First-principles data

With r²SCAN, we obtain for B8O (Cm) (at 600 K) a phonon thermal conductivity (κ$_{ph}$) of 38 W m⁻¹ K⁻¹, an isotopically pure lattice thermal conductivity of 40 W m⁻¹ K⁻¹, a κ$_{ph}$ with boundary scattering for 100 nm grains of 19 W m⁻¹ K⁻¹, a lattice thermal diffusivity α$_{L}$ of 8.9 mm²/s, a C$_{V}$/V of 4.30 MJ/(m³ K) and a heat-capacity-weighted relative anharmonic linewidth (% of phonon frequency) of 0.45.

Calculations on monoclinic Cu$_{2}$GeS$_{3}$ (+3.38% [001]/[010] shear strain) with SevenNet-0 (machine-learned potential) yield a ΔE vs. the undeformed cell of 1.496 meV per atom and a stress in shear of 0.756 GPa.